Calculated properties

ordered CuGaSe$_{1.5}$S$_{0.5}$ [C2, no. 5] by r²SCAN (remark: signs depend on the cell's orientation) -> r$_{43}$^el -2.08 pm/V, r$_{32}$^el -2.04 pm/V, r$_{63}$^el -1.71 pm/V, r$_{12}$^el 1.56 pm/V, r$_{52}$^el -1.69 pm/V, r$_{41}$^el -1.70 pm/V